Simulation summary

Compound & Space group & Method & Remark & Magnetic moment per formula unit [μB] \\
\hline
Ra2LaRuO6 & Fm-3m, cubic & r2SCAN & - & 0.00 \\
Fe$_5$Co$_2$Pt & I$\bar{4}$m2 & r2SCAN & doubtful: the cells may differ in a second way, such as a distortion that only some of them made, so their differences needn't come from the stated change; another spin order may be lower & 17.96 \\
CeAu2Si2 & I4/mmm & r2SCAN & - & 0.00 \\
Mn$_4$Fe$_2$AlGa & Pmmm & vdW-DF-cx & another spin order may be lower & 10.87 \\
V4CP2 & P-62m & r2SCAN & - & 0.23 \\
Ti$_7$Fe$_9$Si$_2$ & R$\bar{3}$m & r2SCAN & - & 11.5 \\
MnCdGe$_2$As$_4$ & I$\bar{4}$ & EV93 & another spin order may be lower & 5.00 \\
Fe4Co3Ni & Cmmm & PBE & another spin order may be lower & 16.96 \\
Sc$_4$TeS$_2$ & Cmcm & r2SCAN & - & 0.00 \\
YCu$_2$As$_2$ & Pnma & r2SCAN & - & 0.00 \\
Pt$_{10}$NiPd & Cm & LDA & another spin order may be lower & 1.61 \\
Na$_9$Fe$_4$VMo$_5$O$_{28}$ & R3m & r2SCAN+U & - & 0.00 \\
VCoPd & C2/m & r2SCAN & - & 0.00 \\
Dy$_2$HgSn & Fm$\bar{3}$m & r2SCAN & 4f moments left out & 0.00 \\
Ta$_3$VSe$_8$ & P3m1 & HSE06 & another spin order may be lower & 2.91 \\
CrWO$_4$ & I4$_1$md & r2SCAN+U & - & 4.00 \\
CaCu$_2$Zn$_3$O$_6$ & P31m & BLYP & - & 0.00 \\
dimorphite (As4S3) & Pnma & r2SCAN+rVV10 & - & 0.00 \\
Y$_3$ScO & Pm$\bar{3}$m & r2SCAN & - & 0.00 \\
HfVO$_4$ & I$\bar{4}$m2 & PBE & another spin order may be lower & 1.00 \\
Yb$_3$AuO$_6$ & P$\bar{1}$ & r2SCAN & - & 0.00 \\
Co2Si & Pnma & revPBE & - & 0.79 \\
Ce2NpO6 & P-3m1 & r2SCAN & - & 3.00 \\
Zr$_2$VPd$_3$Si$_3$ & Amm2 & revTPSS & another spin order may be lower & 1.00 \\